Calculated properties

Formula & Space group & Theory & Remark & Result \\
\hline
Ag2Zn3 & R-3m & HSE06 & - & volume of the unit cell (hexagonal axes, Z = 3) 236.7 Å³ \\
AlFe$_2$LaO$_6$ & P4/mmm, tetragonal & r²SCAN & - & unit cell volume (10 atoms) 110.7 Å³ \\
Ga$_2$SeS & P1, triclinic & r2SCAN+D3(BJ) & - & unit cell volume 277.6 Å³; number of formula units Z 3 \\
SnPb$_4$Se$_3$Te$_2$ & Cm, monoclinic & PET-OMAD-S (machine-learned potential) & - & cell volume (20 atoms) 598.3 Å³ \\
Pb$_2$SSe & C2/m, monoclinic & HSE12s & - & cell volume 445.6 Å³; number of formula units Z 4 \\
Cu$_5$Cr & Cmmm, orthorhombic & PET-OMat-S (machine-learned potential) & not the ground state & unit cell volume (12 atoms) 147.5 Å³ \\
Rb4NaY2TaO8 & Cmce & r2SCAN+rVV10 & - & unit cell volume 1014 Å³; number of formula units Z 4; volume per atom 15.84 Å³ \\
ordered Sn$_{0.5}$Ge$_{0.5}$Sb$_2$Te$_4$ & P2/m, monoclinic & PET-OMat-S (machine-learned potential) & - & cell volume 431.6 Å³; number of atoms in the cell 14 \\